{"compound": "VSSe", "space_group": "P3m1", "method": "r2SCAN+D3(BJ)+SOC", "density of states within about 0.4 eV of the Fermi level [states/eV per atom]": 0.249, "largest spin moment on one atom [μB]": 1.066, "largest orbital moment on one atom, in size [μB]": 0.009}